DFT results

With r2SCAN, we obtain for the (10-10) surface of TaOs3 [P63/mmc] a specific surface energy of 2.9 J/m2.
Calculations on the TiMnIrZn (110) surface [No. 216] (6.3 Å film) with MACE-MPA-0 (machine-learned potential) yield a specific surface energy of 1.8 J/m2.
Calculations on the GaBS₃ (112̄3) surface [No. 167] with r2SCAN (remark: may be polar) yield a specific surface energy of 0.4 J/m2.
Calculations on the Nb₂CN (112̄0) surface [No. 156] (7.7 Å film) with PET-OMAD-S (machine-learned potential) yield a specific surface energy of 2.6 J/m2.
Calculations on the NbRh₄Pt₄ (110) surface [No. 139] with r2SCAN yield a specific surface energy of 2.1 J/m2.
With r2SCAN+rVV10, we obtain for the trifluoramine oxide (111) surface [No. 9] a specific surface energy of 0.1 J/m2.
Calculations on the ScPd₂In₄ (001) surface [No. 123] (terminated by half a plane of Pd over 2 In) with r2SCAN yield a specific surface energy of 1.1 J/m2.
With r2SCAN+rVV10, we obtain for the (010) surface of AuCoS2 [P2/c] (6.6 Å film) a specific surface energy of 0.9 J/m2.
With r2SCAN, we obtain for the Sr₈CrHf₇N₁₆ (100) surface [No. 12] a specific surface energy of 0.7 J/m2.
Calculations on the Zr₂VN₂ (110) surface [No. 12] (16.4 Å film) with r2SCAN yield a specific surface energy of 2.7 J/m2.
Calculations on the (10-10) surface of HfZr2Ru3 [P-3m1] (7.9 Å film) with PBEsol yield a specific surface energy of 2.6 J/m2.
With LDA, we obtain for the (100) surface of In3Ga2P5 [C2] (13.5 Å film) (remark: doubtful: it includes the strain energy of another functional's geometry) a specific surface energy of 1.2 J/m2.
With r2SCAN, we obtain for the Ti₃MoFe₈ (011̄5) surface [No. 160] a specific surface energy of 2.7 J/m2.
Calculations on the Ag₂HgSnSe₃S (110) surface [No. 8] with r2SCAN+rVV10 yield a specific surface energy of 0.4 J/m2.
With r2SCAN, we obtain for the NdRhIn₂ (010) surface [No. 63] a specific surface energy of 0.9 J/m2.
Calculations on the anticotunnite magnesium silicide (001) surface (4.0 Å film) with HISS (remark: doubtful: it includes the strain energy of another functional's geometry) yield a specific surface energy of 0.7 J/m2.
With PBEsol, we obtain for the (001) surface of RhNi3 [Pmmn] (8.8 Å film) a specific surface energy of 2.5 J/m2.
With r2SCAN, we obtain for the (331) surface of ScCuGe [F-43m] a specific surface energy of 1.8 J/m2.
With r2SCAN, we obtain for the Ca₂Hf₇O₁₆ (112̄3) surface [No. 148] a specific surface energy of 1.1 J/m2.
With r2SCAN, we obtain for the V₃WRe₄OsAl (102) surface [No. 139] a specific surface energy of 3.6 J/m2.
Calculations on the PtAu₂Sn₄ (201̄) surface [No. 12] with RPBE yield a specific surface energy of 0.4 J/m2.
With r2SCAN, we obtain for the MgZnScAlS₅ (011̄2) surface [No. 156] a specific surface energy of 0.6 J/m2.
With PET-MAD-S 1.6 (machine-learned potential), we obtain for the Cd₂ZnSeTe₂ (100) surface [No. 119] (6.6 Å film) a specific surface energy of 0.4 J/m2.
Calculations on the kesterite Cu₂BeSnS₄ (110) surface with r2SCAN yield a specific surface energy of 0.9 J/m2.
Calculations on the (0001) surface of AlB2-type LuB2 [P6/mmm] with r2SCAN yield a specific surface energy of 3.2 J/m2.
With r2SCAN, we obtain for the pyrite-type platinum diphosphide (201) surface (remark: may be polar) a specific surface energy of 2.0 J/m2.
With MACE-MPA-0 (machine-learned potential), we obtain for the Pb₂Sn₄S₃Se₃ (101̄0) surface [No. 164] (10.8 Å film) a specific surface energy of 0.2 J/m2.
With r2SCAN+rVV10, we obtain for the Si₂BP (101) surface [No. 122] (remark: may be polar) a specific surface energy of 1.9 J/m2.
Calculations on the (110) surface of AuSn [P21/m] (ending in AuSn over AuSn) with r2SCAN yield a specific surface energy of 0.4 J/m2.
Calculations on the Y₂Ni₅B₄ (001) surface [No. 12] (no spin) with r2SCAN yield a specific surface energy of 1.7 J/m2.
With r2SCAN+rVV10, we obtain for the zinc hydroxide (013) surface [No. 19] a specific surface energy of 0.8 J/m2.
With r2SCAN, we obtain for the (221) surface of Ta13Nb2 [P42/mnm] a specific surface energy of 2.8 J/m2.